{"compound": "LaCuW2O8", "space_group": "No. 2", "system": "free carriers (electrons)", "method": "HSE06 with spin–orbit coupling", "highest power factor over relaxation time (300 K) [×10¹⁰ W/(m K² s)]": 7.9, "highest power factor over relaxation time (600 K) [×10¹⁰ W/(m K² s)]": 6.8, "highest power factor over relaxation time (900 K) [×10¹⁰ W/(m K² s)]": 5.8}
{"compound": "SrTiVO5", "space_group": "C2/c", "system": "neutral Ti-on-V antisite, 32-atom cell", "method": "r2SCAN", "mean outward shift of the defect site's first shell of neighbours [Å]": 0.036, "largest shift of a host atom [Å]": 0.067}
{"compound": "BaCaZr2O6", "space_group": "No. 44", "method": "r2SCAN", "electronic permittivity": 4.39, "lowest optical vibration at Γ [cm⁻¹]": -69, "highest vibration at Γ, with the longitudinal shift [cm⁻¹]": 787}
{"compound": "Ti2BiSb3", "space_group": "No. 42", "method": "r2SCAN", "nearest neighbours (Ti–Ti) [Å]": 2.92, "nearest neighbours (Sb–Sb) [Å]": 2.93, "nearest neighbours (Bi–Sb) [Å]": 2.94}
{"compound": "Zr2PdGa3", "space_group": "No. 194", "method": "r2SCAN", "remark": "metallic, and in good metals electrons carry most of the heat", "bulk over shear modulus": 1.88, "longitudinal sound speed [km/s]": 5.34, "transverse sound speed [km/s]": 2.98, "mean sound speed [km/s]": 3.32, "Debye temperature [K]": 384, "minimum lattice thermal conductivity [W/(m K)]": 0.95}
{"compound": "Rb2Ge3Br8", "space_group": "C2/m", "method": "r²SCAN+rVV10", "hole mass (along b) [m_e]": 2.3, "hole mass (at 9° from the normal to the ab plane) [m_e]": 8.7, "hole mass (at 9° from a) [m_e]": 15}
{"compound": "BaY2S4", "space_group": "No. 62", "method": "r²SCAN+rVV10", "mean Bader basin volume (Ba) [Å³]": 25.6, "mean Bader basin volume (Y) [Å³]": 14.5, "mean Bader basin volume (S) [Å³]": 30.9}
{"compound": "Lu2TiO5", "space_group": "No. 63", "method": "r²SCAN+rVV10", "formation energy [eV/atom]": -3.68}
{"compound": "Nb12Al3Sb", "space_group": "Pmmm", "method": "r2SCAN", "states at Fermi level with spin-orbit coupling [per eV per atom]": 1.29}
{"compound": "Cu8Si", "space_group": "No. 139", "method": "r2SCAN", "unscreened plasma energy of free electrons [eV]": 7.49, "least unscreened plasma energy over polarisations [eV]": 7.27, "plasmonic quality −ε1/ε2 at 633 nm": 2.3, "sunlight absorbed by an opaque piece [%]": 21, "daylight through a 10 nm film [%]": 43, "mean interband ε2 from 800 to 2500 nm": 37}
{"compound": "ZnSnNb2O8", "space_group": "No. 15", "method": "r2SCAN", "volume [Å³/atom]": 11.4}
{"compound": "Fe6GaAl5", "space_group": "No. 65", "method": "r2SCAN", "magnetic moment [μB/atom]": 0.00}
{"compound": "Sc3Rh4P4", "space_group": "No. 71", "method": "r2SCAN", "field gradient Vzz (Rh) [×10²¹ V/m²]": 3.53, "field gradient's asymmetry (Rh)": 0.77}
{"compound": "KCu7CdO2(SeO3)2Cl9", "space_group": "No. 12", "method": "r2SCAN", "hole mass (along b) [m_e]": 2.5, "hole mass (along a) [m_e]": 6.1}
{"compound": "NaAcAu2P2", "space_group": "No. 164", "method": "r2SCAN", "formation energy [eV/atom]": -0.85}
{"compound": "Ba4CuAu3", "space_group": "No. 25", "method": "r2SCAN", "bulk modulus [GPa]": 29}